Computed values

With r2SCAN, we obtain for NaLa(CO3)2 (Pmc21, #26) an upper bound on the polarization switching barrier of 88.1 meV atom⁻¹, an upper bound to the double-well depth of the polar distortion of 70.0 meV atom⁻¹, an upper limit of the intrinsic coercive field of 61.3 MV/cm and an energy difference ΔE (non-polar reference minus polar structure) of 88.1 meV atom⁻¹.